Calculations on orthorhombic lithium hexafluoroferrate(III) with r²SCAN+U yield a vibrational Helmholtz energy A_vib at 50 K of 57 meV atom⁻¹, a vibrational Helmholtz energy A_vib at 100 K of 56 meV atom⁻¹, a vibrational Helmholtz energy A_vib at 200 K of 47 meV atom⁻¹, a vibrational Helmholtz energy A_vib at 298 K of 30 meV atom⁻¹, a vibrational Helmholtz energy A_vib at 600 K of -61 meV atom⁻¹ and a vibrational Helmholtz energy A_vib at 1000 K of -239 meV atom⁻¹.
Calculations on N on Se's site in cristobalite-like GeSe2 (space group I-42d) with r²SCAN+rVV10 with HSE06 band edges (remark: further charges may be stable) yield an emission FWHM at room temperature for electron capture in charge state 0 of 0.35 eV.
Calculations on Y2Pt5Zn5 (space group Pmmm) with r2SCAN yield a plasma energy of 5.00 eV, a r.m.s. Fermi speed of 6.33 ×10⁵ m/s, a λ × ρ0 of 13.7 ×10⁻¹⁶ Ω m², a lowest plasma frequency ωp of 4.07 eV, a ħω_p (max) of 6.16 eV and a figure of merit ρλ along the optimal transport axis of 9.51 ×10⁻¹⁶ Ω m².
Calculations on Bi3 O7 Pt1 (space group C2221) with r2SCAN yield a Bi-6s N(EF) per eV per Bi atom of 0.19, a Bi-6p N(EF) per eV per Bi atom of 0.022, a Pt-5d N(EF) per eV per Pt atom of 0.46 and an O-2p N(EF) per eV per O atom of 0.30.
Calculations on As2 Cu1 Ga3 Te2 (space group P-4m2) (at a temperature of 300 K) with r²SCAN+rVV10 yield a lattice thermal conductivity of 14 W m-1 K-1, an isotope-pure lattice thermal conductivity (LTC) of 14 W m-1 K-1, a phonon thermal conductivity for a grain size of 100 nm of 6.5 W m-1 K-1, a thermal diffusivity due to phonons of 8.6 mm²/s, a CV of 1.59 MJ/(m³ K) and an anharmonic phonon line width in % of frequency (heat-capacity-weighted average) of 0.70.
Calculations on Ca1 F4 Ni1 (space group I4/mcm) with r²SCAN+U yield a TCW of 7.5 K.
Calculations on NaBaNdGe3O9 (space group P212121) with r2SCAN yield an electron m* (∥ b) of 0.44 m_e, an effective mass of electrons along the crystallographic a axis of 0.45 m_e and a conduction-band effective mass along c of 0.48 m_e.
Calculations on Ac2In(SH)S4 (space group Cmc21) with r2SCAN yield a distance to the convex hull of 0.0 meV atom⁻¹, an atomization energy per atom of 4.65 eV/atom, a mass density of 5.69 g/cm^3 and a ΔHf (incl. SOC) of -1.692 eV/atom.
With r²SCAN+U, we obtain for Ba2LaPuO6 (space group P21/c) a barium 5p occupation number per atom of 5.9, a DOS-weighted average of E − E_VBM over occupied Ba 5p states of -11.15 eV, a lanthanum 5d occupation number per atom of 1.3, a DOS-weighted average of E − E_VBM over occupied La 5d states of -2.46 eV, a lanthanum 4f occupation number per atom of 0.3 and a DOS-weighted average of E − E_VBM over occupied La 4f states of -1.52 eV.
Calculations on Cu12 Ga3 Zn1 (space group P4/mmm) with r2SCAN (remark: metallic, and in good metals electrons carry most of the heat) yield a B/G of 3.35, a longitudinal sound velocity of 4.83 km/s, a transverse sound velocity of 2.23 km/s, a Debye velocity of 2.52 km/s, a TD of 326 K and a κ_min of 0.98 W m-1 K-1.
With HSE06 + SOC, we obtain for electrons in La2 O4 (space group C2/m) a thermopower S with 1e+18 carriers/cm³ at room temperature of -554 μV K⁻¹, a thermopower S with 1e+19 carriers/cm³ at room temperature of -357 μV K⁻¹, a thermopower S with 1e+20 carriers/cm³ at room temperature of -171 μV K⁻¹ and a thermopower S with 1e+21 carriers/cm³ at room temperature of -61 μV K⁻¹.
With r2SCAN, we obtain for Hf1 Ni6 Sc5 (space group Immm) a Sc-3d N(EF) per eV per Sc atom of 0.60, a Hf-5d N(EF) per eV per Hf atom of 0.67 and a Ni-3d N(EF) per eV per Ni atom of 0.50.
With HSE06+BSE, we obtain for Mg1 O8 P2 Sn1 (space group C2/m) (+0.5% equibiaxial strain in (010)) an exciton binding energy (lowest direct state) of 0.718 eV and an index of refraction at 589 nm (excitons included) of 1.787.
With r²SCAN+rVV10, we obtain for the cubic SrTiO3(100)/cubic Cu3NbSe4(100) interface a shortest interfacial contact distance of 1.84 Å.
With r2SCAN, we obtain for TaNi2Zn (space group P4/mmm) a main component Vzz of the EFG tensor at Ta of -4.07 ×10²¹ V/m², an EFG asymmetry parameter η at the Ta site of 0.00, a magnitude of e²qQ/h at the Ta site of 312 MHz, a Ta NQR frequency ν_NQR (highest line) of 66.9 MHz, a main component Vzz of the EFG tensor at Ni of -1.05 ×10²¹ V/m² and an EFG asymmetry parameter η at the Ni site of 0.00.
Calculations on Ni1 O6 Pd1 Te1 (space group P42nm) with r²SCAN+U yield a ΔEf of -1.0 eV/atom.